Computed values

rhombohedral Ni3S2 was studied in MS2 (remark: in its own antiferromagnetic order), where its magnetization M equals 0.0 μ_B/atom.

Al2 C2 Nb1 Ti3 (P3m1) was studied in DFT (r2SCAN), where its magnetization M equals 0.0 μ_B/atom.

Within WC, LaCoZn3 (Pm-3m) (at 5 GPa) is found to have a magnetization M of 0.0 μ_B/atom.

Within DFT-PBEsol, Mg1 Ni2 Ti1 (Fm-3m) (on the lattice of MgZrNi2) is found to have a magnetization M of 0.0 μ_B/atom.